DFT results

With r2SCAN+rVV10, we obtain for BaSrPbBr6 (P-31c) a band centre from the valence band top (filled shells, Br 4p) of -1.28 eV.
Calculations on Tl2NiCl8 (C2/m) with r2SCAN+U+rVV10 yield a band centre from the valence band top (filled shells, Cl 3p) of -1.49 eV.
With r2SCAN+rVV10, we obtain for Rb2SnSeS2 (C2/m) a band centre from the valence band top (filled shells, Se 4p) of -0.84 eV, an electrons per atom (filled shells, S 3p) of 4.9 and a band centre from the valence band top (filled shells, S 3p) of -1.57 eV.
Calculations on S6TeTi2 (C2/m) with r2SCAN+rVV10 yield a band centre from the valence band top (filled shells, S 3p) of -3.06 eV.
With r2SCAN+rVV10, we obtain for BaGa2Se4 (Cccm) a band centre from the valence band top (filled shells, Se 4p) of -1.70 eV.
Calculations on Ba2PbS4Sr (Imma) with r2SCAN+rVV10 yield a band centre from the valence band top (filled shells, S 3p) of -1.36 eV.
Calculations on BaYAuTe3 (Pnma) with r2SCAN+rVV10 yield a band centre from the valence band top (filled shells, Te 5s) of -11.19 eV, an electrons per atom (filled shells, Te 5p) of 4.8 and a band centre from the valence band top (filled shells, Te 5p) of -2.66 eV.
With r2SCAN+U, we obtain for Tl2YNpCl8 (P2/m) a band centre from the valence band top (filled shells, Np 5f) of -0.38 eV, an electrons per atom (filled shells, Cl 3p) of 5.4 and a band centre from the valence band top (filled shells, Cl 3p) of -3.03 eV.
With r²SCAN, we obtain for Li2MnGeSe4 (Pc) a band centre from the valence band top (filled shells, Se 4p) of -2.00 eV.
Calculations on Rb2LiNpS4 (P2/m) with r2SCAN+rVV10 yield a band centre from the valence band top (filled shells, S 3p) of -1.87 eV.
Calculations on Ca2Rb2S6U (C2/m) with r2SCAN+rVV10 yield a band centre from the valence band top (filled shells, S 3p) of -1.29 eV.
Calculations on Bi2CaTe4 (R-3m) with r2SCAN+rVV10 yield a band centre from the valence band top (filled shells, Te 5p) of -2.13 eV.
Calculations on Cu2Ga2STe3 (C2) with r2SCAN+rVV10 yield a band centre from the valence band top (filled shells, Te 5s) of -11.81 eV, an electrons per atom (filled shells, Te 5p) of 4.4, a band centre from the valence band top (filled shells, Te 5p) of -3.35 eV, an electrons per atom (filled shells, S 3p) of 4.7 and a band centre from the valence band top (filled shells, S 3p) of -4.63 eV.
Calculations on AlCl4HgI (C2/m) with r2SCAN+rVV10 yield a band centre from the valence band top (filled shells, Cl 3p) of -2.15 eV.
Calculations on FrLaZnSe3 (Cmcm) with r2SCAN+rVV10 yield a band centre from the valence band top (filled shells, Se 4p) of -1.35 eV.
With r2SCAN+rVV10, we obtain for Br6K2SnTl2 (C2/m) a band centre from the valence band top (filled shells, Sn 5s) of -4.94 eV, an electrons per atom (filled shells, Sn 5p) of 1.4, an electrons per atom (filled shells, Br 4p) of 5.5 and a band centre from the valence band top (filled shells, Br 4p) of -2.10 eV.